Crystal & Symmetry & Case & Functional & Remark & Result \\
\hline
C$_{11}$H$_{13}$BrN$_2$O & P2$_1$ & - & r2SCAN+rVV10 & - & electron occupation of the 2p subshell per nitrogen atom 3.8; centroid of the occupied N 2p PDOS (E$_{VBM}$ = 0) -4.53 eV; electron occupation of the 4p subshell per bromine atom 5.0; centroid of the occupied Br 4p PDOS (E$_{VBM}$ = 0) -2.33 eV \\
MgCu$_2$SiTe$_4$ & I$\bar{4}$2m & - & r2SCAN+rVV10 and r2SCAN & - & 11 component of the elastic stiffness tensor in Voigt notation 75.2 GPa; 12 component of the elastic stiffness tensor in Voigt notation 47.1 GPa; 13 component of the elastic stiffness tensor in Voigt notation 45.2 GPa; 33 component of the elastic stiffness tensor in Voigt notation 71.2 GPa; 44 component of the elastic stiffness tensor in Voigt notation 30.5 GPa; 66 component of the elastic stiffness tensor in Voigt notation 31.4 GPa \\
Ti4CAs2 & Pbam & - & r²SCAN & - & N_3d(E$_F$) of Ti in states/(eV·Ti atom) 0.95; N_2p(E$_F$) of C in states/(eV·C atom) 0.032; N_4s(E$_F$) of As in states/(eV·As atom) 0.004; N_4p(E$_F$) of As in states/(eV·As atom) 0.036 \\
Zn2GeTe4 & I-42m & at 300 K & r2SCAN+rVV10 & - & phononic part of the thermal conductivity for heat flow along the crystallographic a axis 3.9 W m-1 K-1; lattice thermal conductivity κ$_l$ in the b direction 3.9 W m-1 K-1; κ$_{ph}$ ∥ c 5.6 W m-1 K-1 \\
ScAsSe & I4/mmm & - & r²SCAN & - & As quadrupolar coupling magnitude 204 MHz; highest ν$_{NQR}$(As) 102 MHz; principal EFG component V$_{zz}$ at the Se site -4.13 ×10²¹ V/m²; Se quadrupolar asymmetry parameter η$_Q$ 0.00 \\
ZnInAlF6 & Imma, no. 74 & electron transport & HSE06+SOC & - & maximum power factor divided by relaxation time at 300 K 9.7 ×10¹⁰ W/(m K² s); maximum power factor divided by relaxation time at 600 K 22 ×10¹⁰ W/(m K² s); maximum power factor divided by relaxation time at 900 K 26 ×10¹⁰ W/(m K² s) \\
ZnTaO3F & P-1 & - & r²SCAN & - & average on-site IFC (Zn) 178 N/m; average on-site IFC (Ta) 649 N/m; average on-site IFC (O) 268 N/m; average on-site IFC (F) 112 N/m \\
NbIr(101) on a magnesium oxide (100) substrate & - & - & r2SCAN+rVV10 & this method failed a lab check: work of separation & separation work 1.65 J m-2 \\